[r2SCAN meta-GGA] Na2TiTaS4 (P2/m): ΔHf = -1.40 eV atom⁻¹
[PET-MAD-S 1.6 (machine-learned potential)] Zn3Ag (Imm2): ΔHf = -0.05 eV atom⁻¹ [experiment: Zn3Ag (P63/mmc): formation enthalpy = -21.8 kJ/mol (298 K)]
[r2SCAN meta-GGA] Sr2Ge2SeS3 (P21): ΔHf = -1.37 eV atom⁻¹
[r2SCAN meta-GGA] LaThAl2 (Pmmn): ΔHf = -0.38 eV atom⁻¹
[r²SCAN+rVV10] RuAsP (P21/c): ΔHf = -0.57 eV atom⁻¹
[r2SCAN meta-GGA] YNiSi3 (Cmcm): ΔHf = -0.70 eV atom⁻¹
[WC] SiC (P3m1): ΔHf = -0.27 eV atom⁻¹ [experiment: SiC (3C, F-43m): formation enthalpy = -62.7 kJ/mol, or -0.325 eV/atom (298 K)]
[r2SCAN meta-GGA] CaCo2MnO6 (P-6c2): ΔHf = -2.00 eV atom⁻¹
[r2SCAN meta-GGA] thorium oxysulfide (P4/nmm): ΔHf = -3.36 eV atom⁻¹
[DFT (PBE)] Li10O3I4 (C2/m): ΔHf = -1.52 eV atom⁻¹
[rev-vdW-DF2] CsInCl3 (Fm-3m): ΔHf = -1.63 eV atom⁻¹
[PET-OMAD-S (machine-learned potential)] L12 ScGa3 (Pm-3m): ΔHf = -0.55 eV atom⁻¹
[r2SCAN meta-GGA] WNbCSi (P3m1): ΔHf = -0.15 eV atom⁻¹
[r2SCAN meta-GGA] Na4Rh9Tl2Pb5 (P6/mmm), non-spin-polarized: ΔHf = -0.06 eV atom⁻¹
[r²SCAN+rVV10] TlCuFe2S4 (P4122): ΔHf = -0.49 eV atom⁻¹
[DFT (PBE)] La2Pt2SiGe (Pmm2), 2 + 2 superlattice: ΔHf = -1.13 eV atom⁻¹
[r²SCANh] In3AsSe3 (Amm2): ΔHf = -0.63 eV atom⁻¹
[r²SCAN+U] lithium vanadium pyrophosphate (P21): ΔHf = -2.59 eV atom⁻¹
[r2SCAN meta-GGA] CaLaBe2Si2 (P-3m1): ΔHf = -0.50 eV atom⁻¹
[DFT (PBEsol)] NaAl2B4 (Immm): ΔHf = 0.06 eV atom⁻¹
[r2SCAN meta-GGA] NaCuHfSeS2 (Cmcm): ΔHf = -1.33 eV atom⁻¹
[r²SCAN+rVV10] CoPtCu2Au7O2 (P3m1): ΔHf = -0.34 eV atom⁻¹
[DFT (PBE)] V5Pd (F-43m): ΔHf = 0.07 eV atom⁻¹
[r2SCAN meta-GGA] BeB2 (P63mc): ΔHf = -0.05 eV atom⁻¹ [experiment: BeB2 (phase not stated): formation enthalpy = -15.5 kcal/mol, or -0.224 eV/atom (298 K)]
[r2SCAN meta-GGA] CsRbKAs7 (P1): ΔHf = -0.44 eV atom⁻¹
[r2SCAN meta-GGA] CuF3 (R-3c): ΔHf = -1.65 eV atom⁻¹
[r2SCAN meta-GGA] NaLaCu2Sb2 (P-6m2): ΔHf = -0.62 eV atom⁻¹
[r²SCAN+rVV10] Cs2NiI4 (P4/mmm): ΔHf = -1.02 eV atom⁻¹
[r²SCAN+rVV10] Li8OF3 (R-3m): ΔHf = -2.00 eV atom⁻¹
[DFT (PBEsol)] InGaNAs (R3m): ΔHf = 0.18 eV atom⁻¹
[r²SCAN+rVV10] Cs2AgSbTe4 (I-42m): ΔHf = -0.57 eV atom⁻¹
[PET-OMAD-S (machine-learned potential)] IrCuIn2 (P4/mmm): ΔHf = 0.02 eV atom⁻¹